Simulation summary

When GaBi (gallium bismide) [Fm-3m, #225] is calculated with PBEsol+D3(BJ), the cell volume V is 195.2 Å³ and the number of formula units Z is 4.
We ran GGA-PBEsol on Mg<sub>2</sub>CdZnS<sub>4</sub> [Cm, #8] and found that its cell volume V (16 atoms) is 355.3 Å³.